First-principles data

crystal  space group  case  observed  method  remark  result
IrCuZn₄  Cmcm  -  -  r²SCAN  -  partial DOS of Ir 5d states at EF per eV and Ir atom 0.39; partial DOS of Cu 3d states at EF per eV and Cu atom 0.062; partial DOS of Zn 3d states at EF per eV and Zn atom 0.007
CaCu₂O₃  Cmmm  neutral missing Ca atom (V_Ca), Ca-rich  -  r²SCAN  -  formation energy without structural relaxation 8.60 eV; total magnetic moment change ΔM 0.0 μ_B
ZnPO₃F  P1̄  -  -  r²SCAN  -  modulus of rigidity (G) 15.2 GPa; E 38.6 GPa; lateral contraction ratio ν 0.27; D_calc 3.27 g/cm3; B 14.0 GPa; universal elastic anisotropy index 9.7
PbCd2ZnSe4  Pm  +2.4% biaxial strain in the (001) plane  -  DD-RSH-CAM  -  calculated direct band gap 2.278 eV
Sr₂ZnBiP  P2₁/m  -  -  r2SCAN+SOC  The undoped crystal's own electrons and holes change the coefficient by 10 μV/K or more up to 10¹⁸ per cm³ at 600 K and up to 10¹⁹ at 900 K, and the second set's often at heavier doping and lower temperature too. Those values hang on the gap, and on giving electrons and holes the same relaxation time. r2SCAN usually makes a gap too narrow  intrinsic conductivity per unit relaxation time (σ/τ) at room temperature 0.00041 ×10¹⁸ per Ω m s; intrinsic conductivity per unit relaxation time (σ/τ) at T = 600 K 0.092 ×10¹⁸ per Ω m s; intrinsic conductivity per unit relaxation time (σ/τ) at T = 900 K 0.68 ×10¹⁸ per Ω m s
ZrRhPtGa  I4̄m2  -  -  r²SCAN  metallic, and in good metals electrons carry most of the heat  bulk modulus divided by modulus of rigidity 3.39; compressional wave velocity 4.79 km/s; transverse speed of sound 2.20 km/s; mean sound velocity vm 2.48 km/s; Debye characteristic temperature 294 K; κL,min 0.81 W/(m K)
Ba₇SrTi₈O₂₄  I4mm  -  -  G₀W₀@r2SCAN  -  calculated G₀W₀ gap 3.53 eV
Pb2Fe(CN)6  P-3  -  -  r2SCAN+rVV10  -  ab-plane effective electron mass 2.0 m0; electron effective mass along the c axis 3.1 m0
cubic K2TeCl6  Fm-3m  (311) surface, ending in Cl (out of KCl3) over KCl2 (out of KCl3) and Te, from the bulk band edges  -  HSE06  -  surface ionisation energy 6.92 eV
Cd₂(SO₄)(OH)₂  P2₁/c  -  Cd2(SO4)(OH)2 (β, C2/c): density 4.56 g/cm³  r²SCAN  -  hull distance 0.0 meV per atom; E_coh per atom 3.83 eV/atom; D_calc 4.52 g/cm3
Y₆MgFe₂  Immm  -  -  r²SCAN  -  ΔHf 0.03 eV/atom
TmWO4Cl  P-1  at 300 K  -  r²SCAN  -  phonon frequency at 50% of cumulative κ_lat (grain size 100 nm) 49 1/cm; phonon frequency at 90% of cumulative κ_lat (grain size 100 nm) 221 1/cm